{"compound": "β-GaN", "method": "r²SCAN", "lattice dilation term of the bandgap temperature coefficient at 300 K [meV/K]": -0.09, "band gap shift due to zero-point lattice expansion [meV]": -50, "thermal expansion contribution to the band gap renormalization at 300 K (including zero-point expansion) [meV]": -62}
{"compound": "1T-HfSe2", "method": "r²SCAN", "explicit (electron-phonon) part of the temperature derivative of the energy gap at 300 K [meV/K]": -0.10, "constant-volume zero-point band-gap renormalisation [meV]": -54, "explicit electron-phonon contribution to the Eg shift at 300 K (zero-point plus thermal) [meV]": -62}